formula & space group & functional & average QTAIM charge of Ba [e] & average QTAIM charge of Mn [e] & average QTAIM charge of Sc [e] & average QTAIM charge of O [e] \\
\hline
Ba3Mn2ScO9 & P-3m1 & r2SCAN+U & 1.57 & 1.99 & 2.07 & -1.20 \\